Calculations on BaPtAsO6 in No. 149 with r2SCAN meta-GGA yield a formation energy of -1.5 eV/atom.

Calculations on CuSO4·3H2O in Cc with r²SCAN+rVV10 yield a total magnetic moment per atom of 0.1 μB/atom.

With HSE06 hybrid DFT, we obtain for Sr3Al in No. 123 a calculated band gap of 0.0 eV.

Calculations on Rb2CuMnI6 in Cm with r²SCAN+U+rVV10 yield a volume of 38 Å³ per atom.